DFT results

crystal	symmetry	system	method	remark	result
Ba2SrSb2	P-3m1	-	vdW-DF-cx	-	minimum optical phonon frequency ω_min at the Γ point (imaginary modes negative) 59.57 1/cm
Mg4PbSeTe4	I4/mmm, #139	-	PET-MAD-S 1.6 (machine-learned potential)	-	minimum optical phonon frequency ω_min at the Γ point (imaginary modes negative) 33.75 1/cm
Cu2AgNi2Pd	Cmmm, #65	-	MACE-MPA-0 (machine-learned potential)	-	minimum optical phonon frequency ω_min at the Γ point (imaginary modes negative) -70.29 1/cm
PtSe	R3m	-	PET-OMAD-S (machine-learned potential)	-	minimum optical phonon frequency ω_min at the Γ point (imaginary modes negative) 76.70 1/cm
ZnCaOTe	P63mc, #186	-	PBEsol	-	minimum optical phonon frequency ω_min at the Γ point (imaginary modes negative) 41.43 1/cm; average electronic part of the relative permittivity 6.526; directionally averaged long-wavelength refractive index 2.554
Pb2SrBa3S8	C2, #5	keeping the Ba3SrSn2S8 lattice	r2SCAN	-	minimum optical phonon frequency ω_min at the Γ point (imaginary modes negative) 49.71 1/cm; average electronic part of the relative permittivity 5.543; directionally averaged long-wavelength refractive index 2.354
Zn2NbSi	P4/mmm, #123	-	PBEsol	-	minimum optical phonon frequency ω_min at the Γ point (imaginary modes negative) 98.31 1/cm
PbHf3	Cmcm, #63	-	HSE06	-	minimum optical phonon frequency ω_min at the Γ point (imaginary modes negative) 54.54 1/cm
Y2C3N6	C2/m, #12	-	PBEsol	-	minimum optical phonon frequency ω_min at the Γ point (imaginary modes negative) 108.9 1/cm; average electronic part of the relative permittivity 4.645; directionally averaged long-wavelength refractive index 2.155
CaLaNO	R3m	-	r2SCAN	-	minimum optical phonon frequency ω_min at the Γ point (imaginary modes negative) 118.3 1/cm; direction-averaged lattice contribution to the thermal conductivity at 300 K 5.030 W/(m K); c-axis phonon thermal conductivity κ_ph at T = 300 K 3.830 W/(m K); κ_l,avg (300 K, no isotope scattering) 5.042 W/(m K)
Zn2CdSe2Te	Cmc21, #36	-	Stillinger-Weber (force field)	-	minimum optical phonon frequency ω_min at the Γ point (imaginary modes negative) 68.09 1/cm
CuCs5O2Te	P4/mmm, #123	-	PBEsol	-	minimum optical phonon frequency ω_min at the Γ point (imaginary modes negative) 32.49 1/cm
GaHBr	Immm	-	PBEsol	doubtful	minimum optical phonon frequency ω_min at the Γ point (imaginary modes negative) -113.7 1/cm
ordered Cd0.5Hg0.5Te	P-4m2, #115	under an applied pressure of 8 GPa	AM05	-	minimum optical phonon frequency ω_min at the Γ point (imaginary modes negative) -26.81 1/cm
Ti5S2Se6Te2	P3m1, #156	(0001) biaxial strain, ε = -1%	r2SCAN+rVV10	-	minimum optical phonon frequency ω_min at the Γ point (imaginary modes negative) 15.59 1/cm
C2N2O6S2	C2/c, #15	under an applied pressure of 6 GPa	SevenNet-0+D3(BJ) (machine-learned potential)	-	minimum optical phonon frequency ω_min at the Γ point (imaginary modes negative) 71.80 1/cm
VNa2KO4	I-42m, #121	-	r2SCAN+D3(BJ)	-	minimum optical phonon frequency ω_min at the Γ point (imaginary modes negative) 138.0 1/cm; average electronic part of the relative permittivity 2.748; directionally averaged long-wavelength refractive index 1.658; birefringence (n_e − n_o) 0.007
Zr2Y2Se7	C2/m, #12	-	MACE-MPA-0 (machine-learned potential)	-	minimum optical phonon frequency ω_min at the Γ point (imaginary modes negative) 15.50 1/cm
ordered AlSb0.5As0.5	P4/mmm, #123	-	PBEsol	doubtful	minimum optical phonon frequency ω_min at the Γ point (imaginary modes negative) -49.41 1/cm
Mg4HgSSe4	R3m, #160	-	HSE12s	-	minimum optical phonon frequency ω_min at the Γ point (imaginary modes negative) 25.82 1/cm
VNbB8	C2/m, #12	under an applied pressure of 6 GPa	CHGNet 0.3.0 (machine-learned potential)	-	minimum optical phonon frequency ω_min at the Γ point (imaginary modes negative) 114.2 1/cm
MoSiGe	P3212	-	PET-OMat-S (machine-learned potential)	-	minimum optical phonon frequency ω_min at the Γ point (imaginary modes negative) 141.9 1/cm
ThCa2S4	Cmmm, #65	uniaxial strain ε = -3% along [001]	PBEsol	-	minimum optical phonon frequency ω_min at the Γ point (imaginary modes negative) 60.20 1/cm; average electronic part of the relative permittivity 5.126; directionally averaged long-wavelength refractive index 2.264
NiTiSi4	R-3m, #166	-	PET-OMat-S (machine-learned potential)	-	minimum optical phonon frequency ω_min at the Γ point (imaginary modes negative) 158.6 1/cm
ThK2Br6	P-31m, #162	uniaxial strain ε = -2% along [11-20]	HSE06+D3(BJ)	-	minimum optical phonon frequency ω_min at the Γ point (imaginary modes negative) -29.57 1/cm
Si2ClF5	I4mm, #107	-	r2SCAN	-	minimum optical phonon frequency ω_min at the Γ point (imaginary modes negative) -65.38 1/cm; average electronic part of the relative permittivity 2.047; directionally averaged long-wavelength refractive index 1.431; birefringence (n_e − n_o) -0.007
NiPtCoMn	Pmmm, #47	(001) biaxial strain, ε = -0.75%	r2SCAN	-	minimum optical phonon frequency ω_min at the Γ point (imaginary modes negative) 149.2 1/cm
Pd2CoCuAs2	P-4m2, #115	-	PET-OMat-S (machine-learned potential)	-	minimum optical phonon frequency ω_min at the Γ point (imaginary modes negative) 55.10 1/cm
barium zinc oxysulfide	P63mc, #186	-	r2SCAN	-	minimum optical phonon frequency ω_min at the Γ point (imaginary modes negative) 50.19 1/cm; average electronic part of the relative permittivity 4.580; directionally averaged long-wavelength refractive index 2.140; birefringence (n_e − n_o) -0.202
ordered Zn0.75Cd0.25Te	Amm2, #38	-	Stillinger-Weber (force field)	-	minimum optical phonon frequency ω_min at the Γ point (imaginary modes negative) 24.36 1/cm
hafnium diselenide	R-3m, #166	-	optB88-vdW	-	minimum optical phonon frequency ω_min at the Γ point (imaginary modes negative) 89.08 1/cm
NbV3Pd8	C2/m	-	PBEsol	-	minimum optical phonon frequency ω_min at the Γ point (imaginary modes negative) 104.3 1/cm